1. NiS2O7 in #4: r2SCAN+U total spin moment 0.00 μB per formula unit
2. CrW2CN2 in #44: r2SCAN (remark: not the ground state) total spin moment 2.72 μB per formula unit
3. HfCr2Ta3N6 in #25: r2SCAN (remark: another spin order may be lower) total spin moment 5.73 μB per formula unit
4. LiMnVI6 in #149: r2SCAN+U+rVV10 (remark: the magnetic order is undecided) total spin moment 7.00 μB per formula unit